Task: estimate the DFT-PBEsol result for BaAs₂Sb (space group No. 12).
Answer: calculated Eg 0.00 eV

Task: estimate the r2SCAN+U result for CoP₄O₁₁ (space group No. 14).
Answer: effective mass of electrons along the crystallographic a axis 14 mₑ

Task: estimate the DFT-r2SCAN result for CsCdInF₆ (space group No. 74).
Answer: average Bader charge of Cs 0.95 e, average Bader charge of Cd 1.51 e, average Bader charge of In 2.20 e and average Bader charge of F -0.78 e

Q: What does DFT-HSE06 give for ZnAl₄As₄Se (space group No. 160)?
A: The volume per atom is 23.0 Å^3/atom.

Task: estimate the DFT-r2SCAN result for Nb₂V₄Co₃C₃ (space group No. 15).
Answer: density of states at the Fermi energy 0.56 per eV per atom

Q: What does DFT-r2SCAN give for glassy Mo₇₂W₁₆Si₁₂ (remark: a learned potential made the glass)?
A: The ρ is 10.766 g cm⁻³, the ⟨CN⟩ is 12.747, the average distance between bonded atoms is 2.856 angstrom and the energy of formation ΔEf is 0.198 eV atom⁻¹.

Task: estimate the DFT-HSE06 result for Cd₃ZnS₄ (space group No. 121).
Answer: calculated Eg 2.36 eV

Task: estimate the DFT-HSE06 result for A15 Nb₃Ge (+3% strain applied along the [001] axis).
Answer: electronic density of states near the Fermi level (within about 0.2 eV) 0.813 states/eV per atom

Task: estimate the PBEsol+U result for Lu₂B (space group No. 225).
Answer: wavenumber of the lowest-lying optical phonon at the Brillouin zone centre (negative if imaginary) 131.3 cm-1

Task: estimate the DFT-r2SCAN result for Sc₂OSe₂ (space group No. 72).
Answer: Vzz at the Sc nucleus -2.71 ×10²¹ V/m², asymmetry parameter of the electric field gradient at Sc 0.67, unsigned quadrupole coupling constant (QCC) of Sc 14.4 MHz, highest pure quadrupole resonance frequency of scandium 2.95 MHz, Vzz at the O nucleus 0.91 ×10²¹ V/m² and asymmetry parameter of the electric field gradient at O 0.65

Q: What does DFT-r2SCAN give for Li3Au13 (space group Im-3m)?
A: The logarithmic average phonon frequency ω_log in r2SCAN is 8.0 meV and the r2SCAN product λ⟨ω²⟩ of EPC constant and mean square phonon frequency is 45 meV².

Q: What does r2SCAN+D3(BJ) give for GeSiC₂ (space group No. 115) (+2.4% isotropic strain within the (001) plane)?
A: The calculated direct band gap is 2.070 eV.

Task: estimate the r2SCAN+rVV10 result for Si₀.₄₈N₀.₂₃H₀.₂₉ glass (2.464 g/cc) (remark: a learned potential made the glass).
Answer: harmonic cV at 500 K 1.07 J/g·K and harmonic cV at 600 K 1.15 J/g·K

Q: What does DFT-r2SCAN give for TaWAl₂ (space group No. 6)?
A: The electron occupation of the 5d subshell per tantalum atom is 4.2, the occupied Ta 5d band centre relative to EF is -2.54 eV, the electron occupation of the 5d subshell per tungsten atom is 5.1, the occupied W 5d band centre relative to EF is -2.63 eV, the electron occupation of the 3p subshell per aluminum atom is 2.2 and the occupied Al 3p band centre relative to EF is -4.07 eV.

Q: What does HSE06+SOC give for TaNiTe₅ (space group No. 63)?
A: The intrinsic thermopower at 300 K with a scattering rate proportional to the density of states is 0 uV/K, the intrinsic thermopower at 600 K with a scattering rate proportional to the density of states is 4 uV/K and the intrinsic thermopower at 900 K with a scattering rate proportional to the density of states is 2 uV/K.

Task: estimate the r2SCAN+rVV10 result for a (130) slab of MgBe₄TeSe₄ (space group No. 82).
Answer: surface formation energy 0.75 J/m²